{"formula": "Li4HoTm3S8", "sg": "R-3m", "xc": "r2SCAN", "conduction-band effective mass parallel to the ab plane [m₀]": 0.46, "electron effective mass me* along the c direction [m₀]": 0.59}
{"formula": "orthorhombic Ba2HfOS3", "sg": "No. 71", "xc": "r2SCAN", "electron effective mass me* along the c direction [m₀]": 0.39, "electron m* (∥ b) [m₀]": 0.62, "effective electron mass in the a direction [m₀]": 1.9}
{"formula": "monoclinic NaLiZrSe3", "sg": "No. 11", "xc": "r2SCAN", "electron m* (∥ b) [m₀]": 0.43, "electron mass 14° off the c-axis [m₀]": 5.5, "conduction-band effective mass 14° off the bc-plane normal [m₀]": 12}
{"formula": "gillardite (Cu3Ni(OH)6Cl2)", "xc": "r2SCAN+U", "conduction-band effective mass parallel to the ab plane [m₀]": 22, "electron effective mass me* along the c direction [m₀]": 18}
{"formula": "Tl2CeUS4", "sg": "P2/m", "xc": "r2SCAN+rVV10", "effective electron mass at 12° to the [101] direction [m₀]": 2.7, "electron m* (∥ b) [m₀]": 3.0, "effective electron mass at 7° to the [10−1] direction [m₀]": 6.5}
{"formula": "triclinic Li10ZnP4S16", "sg": "No. 1", "xc": "r2SCAN", "electron m* (∥ b) [m₀]": 0.64, "electron mass 13° off the c-axis [m₀]": 1.3, "conduction-band effective mass 13° off the bc-plane normal [m₀]": 6.9}
{"formula": "monoclinic Rb2FePu3O12", "sg": "No. 12", "xc": "r2SCAN", "effective electron mass at 17° to the ab-plane normal [m₀]": 4.7, "electron m* (∥ b) [m₀]": 5.7, "me* (17° from [100]) [m₀]": 12}
{"formula": "triclinic La11V12O36", "sg": "No. 1", "xc": "r2SCAN+U", "effective electron mass in the a direction [m₀]": 1.7}
{"formula": "triclinic MgMo2O2(PO4)2", "sg": "No. 1", "xc": "r2SCAN+U", "conduction-band effective mass along the [011] axis [m₀]": 0.54}
{"formula": "YAlS3", "sg": "Ama2", "xc": "r2SCAN+rVV10", "effective electron mass in the a direction [m₀]": 0.31, "electron effective mass me* along the c direction [m₀]": 1.7, "electron m* (∥ b) [m₀]": 3.7}
{"formula": "triclinic Li2(NH3)8Te2", "sg": "No. 2", "xc": "r2SCAN+rVV10", "effective electron mass at 8° to the [10−1] direction [m₀]": 0.61, "me* at 21° from b [m₀]": 3.3, "effective electron mass at 13° to the [1−11] direction [m₀]": 7.7}
{"formula": "trigonal TlV(SO4)2", "sg": "No. 147", "xc": "r2SCAN+U", "conduction-band effective mass parallel to the ab plane [m₀]": 6.5}
{"formula": "rhombohedral Tl4Ce3ScS8", "sg": "No. 166", "xc": "r2SCAN+rVV10", "conduction-band effective mass parallel to the ab plane [m₀]": 1.3, "electron effective mass me* along the c direction [m₀]": 13}
{"formula": "AgUCl6", "sg": "C2/m", "xc": "r2SCAN+rVV10", "effective electron mass in the a direction [m₀]": 23, "electron m* (∥ b) [m₀]": 41}
{"formula": "Ca2CuO2Br", "sg": "R-3m", "xc": "r2SCAN", "conduction-band effective mass parallel to the ab plane [m₀]": 0.93, "electron effective mass me* along the c direction [m₀]": 4.4}
{"formula": "rhombohedral RbTbS2", "sg": "No. 166", "xc": "r2SCAN+rVV10", "conduction-band effective mass parallel to the ab plane [m₀]": 0.48, "electron effective mass me* along the c direction [m₀]": 0.67}
{"formula": "monoclinic Rb6Zn2O5", "sg": "No. 12", "xc": "r2SCAN", "effective electron mass at 4° to the [101] direction [m₀]": 0.37, "electron m* (∥ b) [m₀]": 0.41, "effective electron mass at 3° to the [10−1] direction [m₀]": 0.47}
{"formula": "triclinic K(O2)4", "sg": "No. 1", "xc": "r2SCAN", "me* (13° from [100]) [m₀]": 5.1, "effective electron mass at 10° to the ab-plane normal [m₀]": 8.4, "effective electron mass at 22° to the [110] direction [m₀]": 14}
{"formula": "monoclinic RbLiCdO2", "sg": "No. 12", "xc": "r2SCAN", "electron m* (∥ b) [m₀]": 0.32, "conduction-band effective mass 15° off the bc-plane normal [m₀]": 0.37, "electron mass 15° off the c-axis [m₀]": 0.52}
{"formula": "hexagonal NaCaHoH6", "sg": "No. 174", "xc": "r2SCAN", "conduction-band effective mass parallel to the ab plane [m₀]": 1.6, "electron effective mass me* along the c direction [m₀]": 0.59}
{"formula": "triclinic Rb2Pu3AsO12", "sg": "No. 1", "xc": "r2SCAN", "effective electron mass at 10° to the [1−10] direction [m₀]": 3.2, "electron mass 16° off the c-axis [m₀]": 11, "effective electron mass at 18° to the [11−1] direction [m₀]": 20}
{"formula": "monoclinic BaCrWO6", "sg": "No. 5", "xc": "r2SCAN+U", "conduction-band effective mass 16° off the bc-plane normal [m₀]": 3.6, "electron m* (∥ b) [m₀]": 12, "electron mass 16° off the c-axis [m₀]": 18}
{"formula": "triclinic VW3(PO4)6", "sg": "No. 1", "xc": "r2SCAN+U", "effective electron mass at 4° to the [101] direction [m₀]": 3.4, "effective electron mass at 9° to the [10−1] direction [m₀]": 5.4, "conduction-band effective mass 9° off the ac-plane normal [m₀]": 27}
{"formula": "trigonal KNiInF6", "sg": "No. 163", "xc": "r2SCAN+U", "conduction-band effective mass parallel to the ab plane [m₀]": 0.62, "electron effective mass me* along the c direction [m₀]": 0.78}